Simulation summary

We ran HSE06 + SOC on holes in Sr3Se2S (Immm) and found that its peak thermoelectric power factor per relaxation time at 300 K is 6.3 ×10¹⁰ W/(m K² s), its peak thermoelectric power factor per relaxation time at 600 K is 18 ×10¹⁰ W/(m K² s) and its peak thermoelectric power factor per relaxation time at 900 K is 35 ×10¹⁰ W/(m K² s). We ran DFT (r2SCAN) on SmSrLiS3 (C2/m, monoclinic) (remark: 4f levels left out) and found that its hull distance is 0.0 meV/atom and its crystal density is 4.04 g/cm3. When GaPtCa2O6 (R-3, rhombohedral) (at 16 GPa) is calculated with hybrid DFT (HSE06), the density of states within about 0.2 eV of the Fermi energy is 0.262 states/eV per atom. We ran r²SCAN+rVV10 on Mo3Nb (Fm-3m, cubic) and found that its E_form is -0.09 eV/atom. We ran hybrid DFT (HSE06) on Se substituting for As (Se(As)) in Al2Ga2As2O9 (Pbam, orthorhombic) and found that its ε(1+/1-) − Ev is 3.03 eV, its Ec − ε(1+/1-) is 1.97 eV, its ε(1-/3-) − Ev is 3.71 eV and its Ec − ε(1-/3-) is 1.29 eV. When C4H12N2NiO6S2 (P21/c, monoclinic) is calculated with r²SCAN+rVV10, the 2p-projected electron count per N site in the occupied bands is 4.1, the DOS-weighted average of E − E_VBM over occupied N 2p states is -5.65 eV, the 1s-projected electron count per H site in the occupied bands is 0.6, the DOS-weighted average of E − E_VBM over occupied H 1s states is -6.21 eV, the 3d-projected electron count per Ni site in the occupied bands is 8.3 and the DOS-weighted average of E − E_VBM over occupied Ni 3d states is -1.58 eV. When CoAg2Rb3Cl9 (P-3m1, trigonal) is calculated with hybrid DFT (HSE06), the theoretical E_gap is 0.00 eV. When GeSbS (Pnna) is calculated with r²SCAN+rVV10, the average vibrational frequency of the germanium atoms is 190 cm^-1, the average vibrational frequency of the antimony atoms is 116 cm^-1 and the average vibrational frequency of the sulfur atoms is 234 cm^-1. We ran r²SCAN+rVV10 on RuAgH2Cl8 (P-1, triclinic) and found that its NN H–Cl separation is 1.32 Å, its NN Ru–Cl separation is 2.30 Å and its NN Ag–Cl separation is 2.60 Å. We ran DFT (PBEsol) on O substituting for N (O(N)) in PdBaN (P42/mmc, tetragonal) (1 in 8) and found that its density of states within about 0.4 eV of the Fermi energy is 0.453 states/eV per atom. We ran DFT (r2SCAN) on CeAg2CsF8 (I422, tetragonal) and found that its NN Ag–F separation is 2.18 Å, its NN Ce–F separation is 2.28 Å and its NN Cs–F separation is 2.96 Å. We ran r²SCAN+U shifted to the HSE06 gap on CrP4O12 (P-1, triclinic) and found that its lowest photon energy with direct absorption coefficient α_dir ≥ 10 μm⁻¹ is 1.92 eV and its photovoltaic efficiency limit of a 0.5 μm film from direct optical transitions is 23.4 %.